formula & space group & functional & remark & result \\
\hline
Rb2CdF4 & I4/mmm & r²SCAN & - & magnetic moment 0.00 μB per formula unit \\
GaFeO3 & Pm-3m & r²SCAN & another spin order may be lower & total spin moment 3.07 μB per formula unit \\